With r2SCAN meta-GGA, we obtain for monoclinic Ge2 Sc6 Se3 Si1 (C2/m) an energy above hull (E_hull) of 32 meV atom⁻¹, an energy of cohesion of 5.07 eV/atom, a total density of states (TDOS) at EF of 0.15 per eV per atom, a bare electronic specific heat coefficient γ of 4.3 mJ/(mol K²) and a D_calc of 4.52 g/cm^3.
Calculations on hexagonal Sc3Pt2Au3 intermetallic (P-62m) with r2SCAN meta-GGA yield an energy above hull (E_hull) of 26 meV atom⁻¹, an energy of cohesion of 5.24 eV/atom, a total density of states (TDOS) at EF of 0.71 per eV per atom, a bare electronic specific heat coefficient γ of 13.36 mJ/(mol K²), a D_calc of 12.53 g/cm^3 and a formation energy with SOC of -1.022 eV/atom.
Calculations on Fe–Co–B glass (60 at.% Fe, 20 at.% Co and 20 at.% B) with r2SCAN meta-GGA (remark: a learned potential made the glass) yield a phonon entropy Sph (T = 300 K) of 3.02 k_B per atom and a zero-point energy of 48.5 meV atom⁻¹.
Calculations on CrCoIr6 (P4/mmm) with r2SCAN meta-GGA yield an energy above hull (E_hull) of 33 meV atom⁻¹, an energy of cohesion of 6.47 eV/atom, a total density of states (TDOS) at EF of 0.77 per eV per atom, a bare electronic specific heat coefficient γ of 14.56 mJ/(mol K²), a D_calc of 19.18 g/cm^3 and a formation energy with SOC of -0.106 eV/atom.
Calculations on hexagonal yttrium ruthenium aluminum phosphide (YRu3AlP) (P-6m2) with PBEsol+DMFT yield a Sommerfeld parameter γ of 16.998 mJ/(mol K²).
Calculations on orthorhombic SrAu3Ga5 intermetallic (Cmcm) with r2SCAN meta-GGA yield an energy above hull (E_hull) of 66 meV atom⁻¹, an energy of cohesion of 3.30 eV/atom, a total density of states (TDOS) at EF of 0.26 per eV per atom, a bare electronic specific heat coefficient γ of 5.58 mJ/(mol K²), a D_calc of 9.33 g/cm^3 and a formation energy with SOC of -0.397 eV/atom.
Calculations on MgZr2Rh3 (P4/mmm) with r2SCAN meta-GGA yield an energy above hull (E_hull) of 44 meV atom⁻¹, an energy of cohesion of 5.71 eV/atom, a total density of states (TDOS) at EF of 0.52 per eV per atom, a bare electronic specific heat coefficient γ of 7.32 mJ/(mol K²) and a D_calc of 8.43 g/cm^3.
Calculations on tetragonal V5Mo4Pd intermetallic (P4/mmm) with r2SCAN meta-GGA yield an energy above hull (E_hull) of 34 meV atom⁻¹, an energy of cohesion of 5.12 eV/atom, a total density of states (TDOS) at EF of 0.75 per eV per atom, a bare electronic specific heat coefficient γ of 17.7 mJ/(mol K²) and a D_calc of 8.61 g/cm^3.
Calculations on Zr0.54Cu0.46 glass with r2SCAN meta-GGA (remark: a learned potential made the glass) yield a phonon entropy Sph (T = 300 K) of 4.50 k_B per atom and a zero-point energy of 26.6 meV atom⁻¹.
With PBEsol+DMFT, we obtain for tetragonal V2Ni5Pd intermetallic (I4/mmm) a Sommerfeld parameter γ of 98.72 mJ/(mol K²).
With r²SCAN+U, we obtain for cubic Cr2 Mg3 O12 Si3 (Ia-3d) a phonon entropy Sph(50 K) of 10 J/(mol K), a phonon entropy Sph(100 K) of 54 J/(mol K), a phonon entropy Sph(200 K) of 178 J/(mol K), a phonon entropy Sph(298 K) of 296 J/(mol K), a phonon entropy Sph(600 K) of 572 J/(mol K) and a phonon entropy Sph(1000 K) of 806 J/(mol K).
With r²SCAN+rVV10, we obtain for vacancy-ordered double perovskite Rb2PdBr6 (Fm-3m) a phonon entropy Sph(50 K) of 92.7 J/(mol K), a phonon entropy Sph(100 K) of 200.7 J/(mol K), a phonon entropy Sph(200 K) of 338.4 J/(mol K), a phonon entropy Sph(298 K) of 423.9 J/(mol K), a phonon entropy Sph(600 K) of 578.7 J/(mol K) and a phonon entropy Sph(1000 K) of 692.1 J/(mol K).
With r²SCAN+rVV10, we obtain for La8Sn3Te4S (R-3m) an energy above hull (E_hull) of 28 meV atom⁻¹, an energy of cohesion of 5.18 eV/atom, a total density of states (TDOS) at EF of 0.34 per eV per atom, a bare electronic specific heat coefficient γ of 12.8 mJ/(mol K²), a D_calc of 6.21 g/cm^3 and a formation energy with SOC of -1.602 eV/atom.
Calculations on orthorhombic barium gold silicide (BaAu5Si2) (Immm) with r2SCAN meta-GGA yield an energy above hull (E_hull) of 76 meV atom⁻¹, an energy of cohesion of 3.93 eV/atom, a total density of states (TDOS) at EF of 0.30 per eV per atom, a bare electronic specific heat coefficient γ of 5.60 mJ/(mol K²), a D_calc of 11.93 g/cm^3 and a formation energy with SOC of -0.376 eV/atom.
Calculations on orthorhombic TiAl intermetallic (Pmma) with r2SCAN meta-GGA yield an energy above hull (E_hull) of 27 meV atom⁻¹, an energy of cohesion of 4.55 eV/atom, a total density of states (TDOS) at EF of 0.54 per eV per atom, a bare electronic specific heat coefficient γ of 2.56 mJ/(mol K²) and a D_calc of 3.84 g/cm^3. When TiAl (L1_0, P4/mmm) is measured, the cohesive energy is 4.51 eV per atom. When TiAl (P4/mmm) is measured, the density is 3.9 g/cm³.
With GGA-PBEsol, we obtain for tetragonal silver aluminum oxide (AgAlO2) (I-42d) a lowest optical-branch frequency at the BZ center (negative for an imaginary mode) of 49.52 1/cm, an orientation-averaged linear thermal expansion coefficient αL(300 K) of 6.069 ×10⁻⁶ K⁻¹, an overall Grueneisen parameter (T = 300 K) of 0.922, an isobaric heat capacity Cp at room temperature of 75.72 J/(mol K) and an entropy at 298.15 K of 99.04 J/(mol K).